First-principles data

MgHfO₃ (magnesium hafnium oxide) in P6₃cm
functional: r2SCAN
total spin moment: 0.00 μB/formula unit

FePtNi6 in P4/mmm
functional: PBE
net magnetic moment: 7.08 μB/formula unit